glassy Mo46Ni27W27 / r²SCAN (remark: a learned potential made the glass) / Kubo-Greenwood resistivity at 300 K: 122 μΩ cm